Computed values

Crystal, Symmetry, Functional, Remark, Result
Pb2Cu2Dy, "I4/mmm, #139", r²SCAN, another spin order may be lower, net magnetic moment 4.72 μB/formula unit
KCu3Se2, C2/m, r²SCAN, -, magnetic moment 0.00 μB per formula unit
Sc6Fe2Au, Immm, r²SCAN, -, total spin moment 0.00 μB per formula unit
copper iron selenide, "P-42m, #111", r²SCAN, -, magnetic moment 0.00 μB per formula unit